DFT results

Calculations on LiGe in I41/a with PBEsol, quasi-harmonic to first order, at constant pressure, with the electrons' part, if any yield a heat capacity at constant pressure at 300 K by PBEsol of 46.8 J/(mol K).
Calculations on Nb2Hf3Ge3C in P6_3/mcm, No. 193 with PBEsol, quasi-harmonic to first order, at constant pressure, with the electrons' part, if any yield a heat capacity at constant pressure at 300 K by PBEsol of 205.2 J/(mol K).
Calculations on MgThHo2As4 in P4/mmm, No. 123 with PBEsol, quasi-harmonic to first order, at constant pressure, with the electrons' part, if any yield a heat capacity at constant pressure at 300 K by PBEsol of 196.0 J/(mol K).
With PBEsol, quasi-harmonic to first order, at constant pressure, with the electrons' part, if any, we obtain for SrLi4P2 in R-3m, No. 166 a heat capacity at constant pressure at 300 K by PBEsol of 153.3 J/(mol K).
Calculations on NbB2 (niobium diboride) in I4_1/amd, No. 141 with PBEsol, quasi-harmonic to first order, at constant pressure yield a heat capacity at constant pressure at 300 K by PBEsol of 50.4 J/(mol K). In experiments on NbB2 (hexagonal, P6/mmm), the heat capacity is 48 J/(mol K).
With PBEsol, quasi-harmonic to first order, at constant pressure, with the electrons' part, if any, we obtain for ThLaP2 in R-3m, No. 166 a heat capacity at constant pressure at 300 K by PBEsol of 95.2 J/(mol K).
With PBEsol, quasi-harmonic to first order, at constant pressure, we obtain for Li2Si2O5 (LS2) in P2/c, No. 13 a heat capacity at constant pressure at 300 K by PBEsol of 145.8 J/(mol K). In experiments on Li2Si2O5 (phase not stated), the heat capacity is 138.07 J/(mol K) (298.15 K).
Calculations on Zn2Y in Imma, No. 74 with PBEsol, quasi-harmonic to first order, at constant pressure, with the electrons' part, if any yield a heat capacity at constant pressure at 300 K by PBEsol of 75.3 J/(mol K).
Calculations on Pb2Tl4TmNa in I4/mmm, No. 139 with PBEsol, quasi-harmonic to first order, at constant pressure yield a heat capacity at constant pressure at 300 K by PBEsol of 209.6 J/(mol K).
With PBEsol, quasi-harmonic to first order, at constant pressure, we obtain for antiperovskite copper palladium nitride (PdCu3N) a heat capacity at constant pressure at 300 K by PBEsol of 110.5 J/(mol K).
With PBEsol, quasi-harmonic to first order, at constant pressure, with the electrons' part, if any, we obtain for Heusler InPd2Dy a heat capacity at constant pressure at 300 K by PBEsol of 102.8 J/(mol K).
With PBEsol, quasi-harmonic to first order, at constant pressure, we obtain for HfTi2O in Cmmm a heat capacity at constant pressure at 300 K by PBEsol of 87.6 J/(mol K).
With PBEsol, quasi-harmonic to first order, at constant pressure, we obtain for wurtzite beryllium monoxide (BeO) in P6_3mc, No. 186 a heat capacity at constant pressure at 300 K by PBEsol of 26.4 J/(mol K). In experiments on it, the heat capacity is 25.52 J/(mol K) (298 K).
With PBEsol, quasi-harmonic to first order, at constant pressure, with the electrons' part, if any, we obtain for Ga3MgEr in Imma, No. 74 a heat capacity at constant pressure at 300 K by PBEsol of 124.0 J/(mol K).
With PBEsol, quasi-harmonic to first order, at constant pressure, we obtain for InHo3 in Pm-3m, No. 221 a heat capacity at constant pressure at 300 K by PBEsol of 103.2 J/(mol K).
Calculations on IrRhO4 in P2_1/c, No. 14 with PBEsol, quasi-harmonic to first order, at constant pressure, with the electrons' part, if any yield a heat capacity at constant pressure at 300 K by PBEsol of 106.8 J/(mol K).
With PBEsol, quasi-harmonic to first order, at constant pressure, with the electrons' part, if any, we obtain for LiSn in P2/m a heat capacity at constant pressure at 300 K by PBEsol of 48.4 J/(mol K).
Calculations on Cd3Tb in P6_3/mmc, No. 194 with PBEsol, quasi-harmonic to first order, at constant pressure, with the electrons' part, if any yield a heat capacity at constant pressure at 300 K by PBEsol of 102.8 J/(mol K).
Calculations on HfLu2O4S in Cmc2_1, No. 36 with PBEsol, quasi-harmonic to first order, at constant pressure yield a heat capacity at constant pressure at 300 K by PBEsol of 164.0 J/(mol K).
Calculations on Pd3MgH in Pm-3m, No. 221 with PBEsol, quasi-harmonic to first order, at constant pressure, with the electrons' part, if any yield a heat capacity at constant pressure at 300 K by PBEsol of 116.5 J/(mol K).
With PBEsol, quasi-harmonic to first order, at constant pressure, we obtain for PaRu in Cmcm a heat capacity at constant pressure at 300 K by PBEsol of 50.6 J/(mol K).
Calculations on CoAl3O6 in R3 with PBEsol, quasi-harmonic to first order, at constant pressure yield a heat capacity at constant pressure at 300 K by PBEsol of 166 J/(mol K).
Calculations on MoP2 (molybdenum diphosphide) in Cmc2_1, No. 36 with PBEsol, quasi-harmonic to first order, at constant pressure, with the electrons' part, if any yield a heat capacity at constant pressure at 300 K by PBEsol of 63.0 J/(mol K).
With PBEsol, quasi-harmonic to first order, at constant pressure, we obtain for Pb2Pd3Se2 in R-3m, No. 166 a heat capacity at constant pressure at 300 K by PBEsol of 175.7 J/(mol K).
Calculations on zinc-blende beryllium selenide (BeSe) in F-43m, No. 216 with PBEsol, quasi-harmonic to first order, at constant pressure, with the electrons' part, if any yield a heat capacity at constant pressure at 300 K by PBEsol of 39.8 J/(mol K).
With PBEsol, quasi-harmonic to first order, at constant pressure, we obtain for Os4BaCsP4 in P4/mmm, No. 123 a heat capacity at constant pressure at 300 K by PBEsol of 229 J/(mol K).
With PBEsol, quasi-harmonic to first order, at constant pressure, we obtain for MgB2O4 (magnesium metaborate) in Ama2, No. 40 a heat capacity at constant pressure at 300 K by PBEsol of 95.9 J/(mol K).
Calculations on BiAuBa2 in Fm-3m, No. 225 with PBEsol, quasi-harmonic to first order, at constant pressure, with the electrons' part, if any yield a heat capacity at constant pressure at 300 K by PBEsol of 103.2 J/(mol K).
With PBEsol, quasi-harmonic to first order, at constant pressure, we obtain for Li2NaBr3 in P-3m1, No. 164 a heat capacity at constant pressure at 300 K by PBEsol of 156.6 J/(mol K).
With PBEsol, quasi-harmonic to first order, at constant pressure, we obtain for SnNb4B2S in P-6m2, No. 187 a heat capacity at constant pressure at 300 K by PBEsol of 165.6 J/(mol K).
With PBEsol, quasi-harmonic to first order, at constant pressure, we obtain for NbSb2 (niobium diantimonide) in C2/m, No. 12 a heat capacity at constant pressure at 300 K by PBEsol of 72.3 J/(mol K).
Calculations on PaCsSe3 in Pm-3m, No. 221 with PBEsol, quasi-harmonic to first order, at constant pressure yield a heat capacity at constant pressure at 300 K by PBEsol of 122.0 J/(mol K).